Simulation summary

| Crystal | Symmetry | Method | Remark | Highest Γ-point phonon frequency [cm^-1] |
|---|---|---|---|---|
| Mn3Ir4 | I4/mmm | MACE-MPA-0 (machine-learned potential) | without LO-TO splitting | 249 |
| orthorhombic Ti3Ir2ZnGaAl2 | #38 | GGA-PBEsol | without LO-TO splitting | 353 |
| tetragonal SrLa4Ag5 | #123 | PET-MAD-S 1.6 (machine-learned potential) | without LO-TO splitting | 114 |
| monoclinic PdAu2 | #12 | GGA-PBEsol | without LO-TO splitting | 183 |